Computed values

trigonal HgZnS2 [P3m1, no. 156] by r2SCAN+SOC => unit cell volume 180.1 Å³, number of atoms in the cell 8, volume per atom 22.51 Å³
tetragonal Zn2Cu9Sr [I41/amd, no. 141] by PBEsol => unit cell volume 661.9 Å³, number of formula units Z 4
tetragonal ZnBaPF [P4/nmm, no. 129] by r2SCAN+rVV10 => unit cell volume 160.2 Å³, number of formula units Z 2
trigonal Hg8N4ICl3 [P-3m1, no. 164] by HSE06 => unit cell volume 433.4 Å³, number of formula units Z 1
monoclinic InCsS2 [C2/c, no. 15] by r2SCAN+rVV10 => unit cell volume 535.0 Å³, number of atoms in the cell 16
hexagonal Nb2WHfN4 [P-6m2, no. 187] by r2SCAN => unit cell volume (8 atoms) 85.81 Å³
tetragonal Fe2Rb3F7 [I4/mmm, no. 139] by PBE+U => unit cell volume (24 atoms) 407.8 Å³
orthorhombic SrTeO4 (strontium tellurate) [Pbcn, no. 60] by r2SCAN => unit cell volume 370.3 Å³, number of atoms in the cell 24, volume per atom 15.43 Å³
trigonal B2NP [P3m1, no. 156] by RPBE => unit cell volume (4 atoms) 35.61 Å³
Ca2YP [P4/nmm] by r2SCAN => unit cell volume 2658 Å³, number of atoms in the cell 80
tetragonal In3Pt4Mg [I4/mmm, no. 139] by r2SCAN => unit cell volume 275.5 Å³, number of atoms in the cell 16
orthorhombic Bi4In4K3 [Immm, no. 71] by r2SCAN+rVV10 => unit cell volume (22 atoms) 754.2 Å³, volume per atom 34.28 Å³